Task: estimate the r2SCAN meta-GGA result for TcAl$_6$ (Cmcm, orthorhombic).
Answer: L* 79, CIELAB a* 1, b* -1 and metric chroma C*$_{ab}$ 2

Q: What does r2SCAN meta-GGA give for ordered In$_{0.5}$Ga$_{0.5}$Sn$_2$ (Immm, orthorhombic)?
A: The L* is 94, the CIELAB a* is 0.00, the b* is -1 and the metric chroma C*$_{ab}$ is 1.

Q: What does r2SCAN meta-GGA give for Na3AuGe4 (Pmmn)?
A: The L* is 70, the CIELAB a* is 4, the b* is -3 and the metric chroma C*$_{ab}$ is 5.

Q: What does r2SCAN meta-GGA give for Hf$_2$PdCu$_3$ (P4mm, tetragonal)?
A: The L* is 75, the CIELAB a* is -1, the b* is 2 and the metric chroma C*$_{ab}$ is 2.

Q: What does r2SCAN meta-GGA give for Cu$_2$HfGe (Cmcm, orthorhombic)?
A: The L* is 78, the CIELAB a* is 0.00, the b* is 2 and the metric chroma C*$_{ab}$ is 2.

Task: estimate the r2SCAN meta-GGA result for YGa (Pm$\bar{3}$m, cubic).
Answer: L* 83, CIELAB a* 1, b* -3 and metric chroma C*$_{ab}$ 3

Q: What does r²SCAN+rVV10 give for CoCrS$_2$ (P$\bar{4}$m2, tetragonal)?
A: The L* is 64, the CIELAB a* is 0.00, the b* is -8 and the metric chroma C*$_{ab}$ is 8.

Task: estimate the r2SCAN meta-GGA result for Sc$_4$AgAu$_2$Zn (R$\bar{3}$m, rhombohedral).
Answer: L* 65, CIELAB a* 7, b* -2 and metric chroma C*$_{ab}$ 7

Task: estimate the r2SCAN meta-GGA result for Sc$_4$MgIr$_2$Cu (R$\bar{3}$m, rhombohedral).
Answer: L* 69, CIELAB a* 3, b* 2 and metric chroma C*$_{ab}$ 3

Q: What does r2SCAN meta-GGA give for CaIrGa$_3$Al (Pmma, orthorhombic)?
A: The L* is 80, the CIELAB a* is -1, the b* is -2 and the metric chroma C*$_{ab}$ is 2.

Q: What does r2SCAN meta-GGA give for Sc$_2$RhIr (P4/mmm, tetragonal)?
A: The L* is 77, the CIELAB a* is 5, the b* is 24 and the metric chroma C*$_{ab}$ is 25.

Task: estimate the r2SCAN meta-GGA result for In$_4$Ga$_5$ (I4/mmm, tetragonal).
Answer: L* 96, CIELAB a* 0.00, b* -1 and metric chroma C*$_{ab}$ 1

Task: estimate the r2SCAN meta-GGA result for Sc$_2$Pd$_5$Zn (Pbam, orthorhombic).
Answer: L* 82, CIELAB a* -3, b* -1 and metric chroma C*$_{ab}$ 3

Task: estimate the r2SCAN meta-GGA result for MnFe$_2$CuN (P4/mmm, tetragonal).
Answer: L* 75, CIELAB a* -1, b* 7 and metric chroma C*$_{ab}$ 8

Q: What does r2SCAN meta-GGA give for Mn$_3$Fe$_5$ (Cmmm, orthorhombic)?
A: The L* is 81, the CIELAB a* is -1, the b* is 6 and the metric chroma C*$_{ab}$ is 6.

Q: What does r2SCAN meta-GGA give for Ba$_2$AgZn$_2$Al (Ibam, orthorhombic)?
A: The L* is 81, the CIELAB a* is 1, the b* is 2 and the metric chroma C*$_{ab}$ is 2.

Q: What does r2SCAN meta-GGA give for Mg$_3$Ir$_2$CuIn$_3$ (P$\bar{6}$2m, hexagonal)?
A: The L* is 83, the CIELAB a* is 3, the b* is 9 and the metric chroma C*$_{ab}$ is 10.

Task: estimate the r2SCAN meta-GGA result for Sr$_6$Au$_5$Sb (Immm, orthorhombic).
Answer: L* 74, CIELAB a* -7, b* 16 and metric chroma C*$_{ab}$ 18

Task: estimate the r2SCAN meta-GGA result for SrPdAuGa2 (P4/nmm).
Answer: L* 89, CIELAB a* -3, b* 5 and metric chroma C*$_{ab}$ 5

Q: What does r2SCAN meta-GGA give for Sc$_2$Se (Cmcm, orthorhombic)?
A: The L* is 71, the CIELAB a* is -1, the b* is 12 and the metric chroma C*$_{ab}$ is 12.

Task: estimate the r2SCAN meta-GGA result for Ca2RuPtN (P4/mmm).
Answer: L* 83, CIELAB a* 6, b* 14 and metric chroma C*$_{ab}$ 16

Q: What does r²SCAN+rVV10 give for ZrTaSe4 (C2/m)?
A: The L* is 68, the CIELAB a* is 0.00, the b* is 16 and the metric chroma C*$_{ab}$ is 16.

Q: What does r2SCAN meta-GGA give for Ac$_2$AgO$_4$ (I4/mmm, tetragonal)?
A: The L* is 32, the CIELAB a* is 8, the b* is -6 and the metric chroma C*$_{ab}$ is 10.

Q: What does r2SCAN meta-GGA give for Sc$_5$Mg$_4$Pt$_4$ (I4/m, tetragonal)?
A: The L* is 78, the CIELAB a* is -1, the b* is 7 and the metric chroma C*$_{ab}$ is 7.